DFT results

## Pb4Cd2S3Se3 (space group C2/m)
GGA-PBEsol results
volume of the conventional unit cell: 600.1 Å³
number of formula units Z: 2

## NbCo2Zn (space group Fm-3m)
PET-OMat-S (machine-learned potential) results
volume of the conventional unit cell: 208.5 Å³
number of formula units Z: 4

## GeSn2N4 (space group P2_1/m, #11)
AM05 results
volume of the conventional unit cell (14 atoms): 217.2 Å³

## lutetium scandium nitride LuScN2 (space group C2/m, #12)
SevenNet-0 (machine-learned potential) results
volume of the conventional unit cell (24 atoms): 300.5 Å³

## samarium palladium phosphide SmPd2P2 (space group I4/mmm, #139)
r²SCAN results
volume of the conventional unit cell (Z = 2): 168.3 Å³
volume per atom: 16.83 Å³

## CdZnSi2O6 (space group R3)
GGA-PBEsol results
volume of the conventional unit cell (hexagonal axes): 294.3 Å³
number of atoms in the cell: 30

## copper zinc nitride Cu6Zn2N (space group Fm-3m, #225)
PET-OMat-S (machine-learned potential) results
volume of the conventional unit cell: 432.3 Å³
number of formula units Z: 4

## Mg5SSe4 (space group Immm, #71)
OFR2 results
volume of the conventional unit cell: 387.2 Å³
number of formula units Z: 2

## lanthanum niobium gallium boride LaNb3Ga2B4 (space group P2/c, #13)
r²SCAN results
volume of the conventional unit cell: 1182 Å³
number of formula units Z: 8

## magnesium zinc oxide MgZn7O8 (space group P3m1, #156)
rigid-ion Morse (force field) results
volume of the conventional unit cell: 186.9 Å³
number of atoms in the cell: 16

## HfSnO4 (space group Pmn21)
r2SCAN+rVV10 results
volume of the conventional unit cell: 147.0 Å³
number of formula units Z: 2

## Ca2AsPS6 (space group R3)
DFT-LDA results
volume of the conventional unit cell (hexagonal axes, Z = 3): 674.9 Å³
volume per atom: 22.50 Å³

## Pd-Pt compound Pd2Pt (space group P-1, #2)
GGA-PBEsol results
volume of the conventional unit cell (Z = 2): 88.07 Å³

## Ti-Nb compound Ti4Nb3 (space group I4/mmm, #139)
r2SCAN+D3(BJ) results
volume of the conventional unit cell: 239.5 Å³
number of atoms in the cell: 14

## PtAs2 (space group Pa-3)
MS2 results
volume of the conventional unit cell (Z = 4): 211.4 Å³

## potassium scandium tin oxide KScSn2O6 (space group Amm2, #38)
GGA-PBE results
volume of the conventional unit cell (20 atoms): 276.3 Å³